{"compound": "orthorhombic BaSrMgAsP", "space_group": "Cmc21, orthorhombic", "system": "p-type conduction", "method": "r²SCAN+SOC", "maximum power factor per unit relaxation time (PF/τ) at 300 K [×10¹⁰ W/(m K² s)]": 6.5, "maximum power factor per unit relaxation time (PF/τ) at 600 K [×10¹⁰ W/(m K² s)]": 18, "maximum power factor per unit relaxation time (PF/τ) at 900 K [×10¹⁰ W/(m K² s)]": 28}
{"compound": "tetragonal InF", "space_group": "P4/nmm, tetragonal", "system": "negative charge carriers (e⁻)", "method": "r²SCAN+SOC", "remark": "The undoped crystal's own electrons and holes change the coefficient by 10 μV/K or more up to 10²⁰ per cm³ at 300 K, up to 10²¹ at 600 K and up to 10²¹ at 900 K, and the second set's often at heavier doping and lower temperature too. Those values hang on the overlap, and on giving electrons and holes the same relaxation time. r2SCAN can close a real gap. HSE06 gives these bands no gap", "maximum power factor per unit relaxation time (PF/τ) at 300 K [×10¹⁰ W/(m K² s)]": 1.0, "maximum power factor per unit relaxation time (PF/τ) at 600 K [×10¹⁰ W/(m K² s)]": 4.2, "maximum power factor per unit relaxation time (PF/τ) at 900 K [×10¹⁰ W/(m K² s)]": 10}
{"compound": "orthorhombic ZnPt3O6", "space_group": "Cmmm, orthorhombic", "system": "p-type conduction", "method": "HSE06+SOC", "maximum power factor per unit relaxation time (PF/τ) at 300 K [×10¹⁰ W/(m K² s)]": 42, "maximum power factor per unit relaxation time (PF/τ) at 600 K [×10¹⁰ W/(m K² s)]": 59, "maximum power factor per unit relaxation time (PF/τ) at 900 K [×10¹⁰ W/(m K² s)]": 70}
{"compound": "MgHgCd2S4", "space_group": "I-42m", "system": "electrons", "method": "HSE06+SOC", "maximum power factor per unit relaxation time (PF/τ) at 300 K [×10¹⁰ W/(m K² s)]": 1.8, "maximum power factor per unit relaxation time (PF/τ) at 600 K [×10¹⁰ W/(m K² s)]": 4.9, "maximum power factor per unit relaxation time (PF/τ) at 900 K [×10¹⁰ W/(m K² s)]": 8.7}
{"compound": "Cu2CdSiSe2S2", "space_group": "C2", "system": "electrons", "method": "HSE06+SOC", "maximum power factor per unit relaxation time (PF/τ) at 300 K [×10¹⁰ W/(m K² s)]": 1.7, "maximum power factor per unit relaxation time (PF/τ) at 600 K [×10¹⁰ W/(m K² s)]": 4.6, "maximum power factor per unit relaxation time (PF/τ) at 900 K [×10¹⁰ W/(m K² s)]": 11}
{"compound": "monoclinic NH4AsO2", "space_group": "P21/c, monoclinic", "system": "p-type conduction", "method": "r²SCAN+SOC", "maximum power factor per unit relaxation time (PF/τ) at 300 K [×10¹⁰ W/(m K² s)]": 13, "maximum power factor per unit relaxation time (PF/τ) at 600 K [×10¹⁰ W/(m K² s)]": 22, "maximum power factor per unit relaxation time (PF/τ) at 900 K [×10¹⁰ W/(m K² s)]": 27}
{"compound": "orthorhombic TlHCO2", "space_group": "Pnna, orthorhombic", "system": "negative charge carriers (e⁻)", "method": "r²SCAN+SOC", "largest ratio of power factor to scattering time at 300 K with a thermopower of at least 100 μV/K in magnitude [×10¹⁰ W/(m K² s)]": 6.2}
{"compound": "Ba4P2O", "space_group": "Cmce", "system": "holes", "method": "r²SCAN+SOC", "remark": "The undoped crystal's own electrons and holes change the coefficient by 10 μV/K or more up to 10¹⁸ per cm³ at 900 K, and the second set's often at heavier doping and lower temperature too. Those values hang on the gap, and on giving electrons and holes the same relaxation time. r2SCAN usually makes a gap too narrow. HSE06 gives these bands a gap of 1.58 eV", "maximum power factor per unit relaxation time (PF/τ) at 300 K [×10¹⁰ W/(m K² s)]": 14, "maximum power factor per unit relaxation time (PF/τ) at 600 K [×10¹⁰ W/(m K² s)]": 24}